DFT results

At the r²SCAN+rVV10 with HSE06 band edges level, a Ho_Zn center in wurtzite zinc telluride (under the most favorable growth conditions for the defect) shows a midgap formation energy of 1.77 eV.
According to r²SCAN+rVV10 with HSE06 band edges, a Te_Hg center in HgCdTe2 (P3m1) (under the most favorable growth conditions for the defect) (remark: further charges may be stable) has a midgap formation energy of 1.32 eV.
At the r²SCAN with HSE06 band edges level, a V_Ga center in Ag2Ga2TeS3 (C2) (under the most favorable growth conditions for the defect) shows a midgap formation energy of 2.28 eV.
According to r²SCAN+rVV10 with HSE06 band edges, a Se_Sb center in Ca2AuSb (Fm-3m) (under the most favorable growth conditions for the defect) has a midgap formation energy of 1.37 eV.
According to r²SCAN with HSE06 band edges, a H_i center in iridium trifluoride (R-3c) (under the most favorable growth conditions for the defect) has a midgap formation energy of 2.75 eV.